PdCu2Al [F-43m] by HSE06 → average volume per atom 13 Å³ per atom
CaFS2Sb [P4/nmm] by r2SCAN+rVV10 → average volume per atom 20 Å³ per atom